Calculated properties

## AlCl3 (R-3)
LDA results
unit-cell volume (hexagonal axes, 24 atoms): 498.0 Å³

## La-Zn-Ga compound LaZnGa (Imm2)
PBEsol results
conventional cell volume (Z = 4): 259.1 Å³

## LiY₂NCl₂ (P6₃/mmc)
PBEsol results
unit cell volume: 209.6 Å³
number of formula units Z: 2
volume per atom: 17.47 Å³

## Hf-Pd compound HfPd₇ (Fm3̄m)
r2SCAN results
cell volume: 492.2 Å³
number of atoms in the cell: 32